We ran r2SCAN on tetragonal BaMgPt in No. 129 and found that its bulk resistivity times mean free path along the axis where the product is largest is 48.6 ×10⁻¹⁶ Ω m².
When In replacing Ga in hexagonal VGaO3 in No. 194 (1 out of 8) is calculated with r2SCAN0, the net spin magnetization integrated over the cell is 16 μ_B and the largest single-site spin moment (m_max) is 1.908 μ_B.
We ran r2SCAN on ScAl2CON in R-3m and found that its shear modulus μ is 135 GPa, its elastic modulus (E) is 327 GPa, its Poisson's coefficient ν is 0.22, its mass density is 3.51 g/cm³, its bulk modulus (K) is 191 GPa and its universal anisotropy factor AU is 0.08.
We ran r2SCAN on tetragonal Sr2PtAuN in No. 123 and found that its shear modulus μ is 35.7 GPa, its elastic modulus (E) is 92.3 GPa, its Poisson's coefficient ν is 0.29, its mass density is 8.67 g/cm³, its bulk modulus (K) is 67.5 GPa and its universal anisotropy factor AU is 1.5.
When a pair made of P replacing Te and Ga replacing Cd in CdTe is calculated with HSE06 (remark: shallow levels aren't counted), the energetically favoured charge state throughout the gap is 0 e.
We ran r2SCAN+rVV10 shifted to the HSE06 gap on monoclinic Rb3Tb2DyTe6 in No. 12 (remark: 4f levels left out) and found that its calculated absorption edge offset above Eg is 0.95 eV, its direct-transition absorption onset at α = 10 × 10⁴ cm⁻¹ is 2.95 eV, its linear absorption coefficient (direct transitions, 589 nm) is 0.00 per μm and its ideal solar cell efficiency η (thickness L = 0.5 μm, direct absorption) is 3.8 %.
We ran r2SCAN+rVV10 with HSE06 band edges on hexagonal CuI(10-10) on a SrSe(100) substrate, fit 2 and found that its Ev(CuI) - Ev(SrSe) is 1.13 eV and its Ec(CuI) - Ec(SrSe) is 0.779 eV.
When rhombohedral Ba2CoIr in No. 160 is calculated with r2SCAN + SOC, the orbital moment μL of Co for spins parallel to the c axis is 0.112 μ_B and the orbital contribution to the Co magnetic moment with spins oriented along the a axis is 0.065 μ_B.
When monoclinic CaCuGa in No. 12 is calculated with r2SCAN, the enthalpy of formation is -0.36 eV atom⁻¹.
When triclinic CeFeSi2 in No. 2 is calculated with r2SCAN, the bulk resistivity times mean free path along the axis where the product is largest is 74.0 ×10⁻¹⁶ Ω m².
We ran evGW0@r2SCAN on monoclinic In4GaP3As2 in No. 8 and found that its calculated Eg^dir is 1.210 eV.
We ran r2SCAN + SOC on free holes in monoclinic YGa2BO6 in No. 15 and found that its absolute Seebeck coefficient S(T = 900 K) at doping level N = 1e+18 cm⁻³ is 836 uV/K, its absolute Seebeck coefficient S(T = 900 K) at doping level N = 1e+19 cm⁻³ is 637 uV/K, its absolute Seebeck coefficient S(T = 900 K) at doping level N = 1e+20 cm⁻³ is 439 uV/K and its absolute Seebeck coefficient S(T = 900 K) at doping level N = 1e+21 cm⁻³ is 246 uV/K.
When PtOF2 in Cc is calculated with r2SCAN+rVV10, the net magnetization is 0.00 μB per atom.
When an interstitial H atom in monoclinic Cu2Al2Te3Se in No. 5 (at the defect's most favorable μ limit) is calculated with r2SCAN+rVV10 with HSE06 band edges, the formation energy at the VBM for charge state +1 is 1.28 eV, the formation energy at the VBM for charge state 0 is 2.02 eV and the formation energy at the VBM for charge state -1 is 2.47 eV.
When orthorhombic PtCuAl in No. 74 (under 10 GPa pressure) is calculated with PBEsol, the density of states N(E) averaged over approximately EF ± 0.2 eV is 0.361 states/eV per atom.
We ran r2SCAN on monoclinic Ga2Al3O8 in No. 12 and found that its C46 is -50.0 GPa.